Calculated properties

[vdW-DF-cx] hexagonal Zr₂Cd (P6₃/mmc, #194): unit cell volume (Z = 2) = 128.8 Å³
[LDA] trigonal NbSbBr (P3m1, #156): unit cell volume = 68.11 Å³, number of formula units Z = 1
[SevenNet-0 (machine-learned potential)] hexagonal FeSe (P6₃/mmc, #194): unit cell volume = 63.25 Å³, number of formula units Z = 2
[r2SCAN] GdZnIn (P63/mmc): unit cell volume = 137.5 Å³, number of formula units Z = 2, volume per atom = 22.91 Å³
[rigid-ion Morse (force field)] tetragonal SrBaTi₂O₆ (P4/mmm, #123): unit cell volume = 124.5 Å³, number of formula units Z = 1, volume per atom = 12.45 Å³
[r²SCAN+D3(BJ)-ATM] MgCd2Zn3Se6 (Cm): unit cell volume (Z = 2) = 599.0 Å³
[r2SCAN] tetragonal ordered In₀.₂Ga₀.₈As (I4̄m2, #119): unit cell volume (20 atoms) = 476.8 Å³
[rev-vdW-DF2] monoclinic MnPO₃ (C2/m, #12): unit cell volume = 238.2 Å³, number of atoms in the cell = 20, volume per atom = 11.91 Å³
[r2SCAN] orthorhombic TaO(PO₄) (Pna2₁, #33): unit cell volume = 406.0 Å³, number of formula units Z = 4, volume per atom = 14.50 Å³
[optB88-vdW] Hf3Ge2 (P4/mbm): unit cell volume (10 atoms) = 188.2 Å³
[PBE+U] monoclinic MgV₂C₄O₁₂ (C2, #5): unit cell volume = 419.1 Å³, number of formula units Z = 2
[r2SCAN] monoclinic Li₅Cd₄Al₂VS₁₂ (C2, #5): unit cell volume = 1044 Å³, number of atoms in the cell = 48
[PBEsol] orthorhombic ordered SrMn₂Si₁.₅Ge₀.₅ (Amm2, #38): unit cell volume (20 atoms) = 344.7 Å³
[LDA] cubic Be₄Te₃O (P4̄3m, #215): unit cell volume (8 atoms) = 135.5 Å³, volume per atom = 16.94 Å³
[r2SCAN] triclinic Ga₄Te₅Se (P1, #1): unit cell volume = 311.3 Å³, number of formula units Z = 1
[r²SCAN+rVV10] Y2InAs (R-3m): unit cell volume (hexagonal axes, Z = 3) = 324.0 Å³, volume per atom = 27.00 Å³
[r²SCAN+rVV10] orthorhombic ZrAg₄As₃ (Cmcm, #63): unit cell volume = 584.3 Å³, number of formula units Z = 4, volume per atom = 18.26 Å³
[r²SCAN+D4] tetragonal TeO₂ (P4̄2₁m, #113): unit cell volume (Z = 2) = 102.5 Å³
[r2SCAN] rhombohedral Cu₃NbS₃Se (R3m, #160): unit cell volume (hexagonal axes, Z = 3) = 507.2 Å³
[r2SCAN] monoclinic Ni₅Si₄ (P2₁/m, #11): unit cell volume = 213.7 Å³, number of atoms in the cell = 18, volume per atom = 11.87 Å³
[r²SCAN+U] triclinic CuZnW₂O₈ (P1, #1): unit cell volume = 132.6 Å³, number of atoms in the cell = 12
[PBE] hexagonal ordered Ta₀.₅Nb₀.₅N (P6̄m2, #187): unit cell volume (4 atoms) = 42.94 Å³
[HSE12s] hexagonal IrCu₁₅ (P6̄m2, #187): unit cell volume (16 atoms) = 196.9 Å³, volume per atom = 12.30 Å³
[PBEsol] LaCuPb (P63mc): unit cell volume = 146.5 Å³, number of formula units Z = 2